Ag₂HgSiS₄ in I4̄2m / r2SCAN meta-GGA / ordinary index of refraction n_o (E ⊥ c): 2.663 / refractive index n_c (E ∥ c): 2.545
HoScS₃ in Pnma / r2SCAN meta-GGA / first moment of the normalized holmium partial phonon density of states: 93 cm⁻¹ / first moment of the normalized scandium partial phonon density of states: 222 cm⁻¹ / first moment of the normalized sulfur partial phonon density of states: 237 cm⁻¹
Hf7ZrO16 in I-4m2 / r2SCAN meta-GGA / B: 192 GPa
La₂Pt₄GeAs₃ in P4̄m2 / r2SCAN meta-GGA / mean Bader charge on lanthanum atoms: 1.67 e / mean Bader charge on platinum atoms: -0.84 e / mean Bader charge on germanium atoms: 0.28 e / mean Bader charge on arsenic atoms: -0.09 e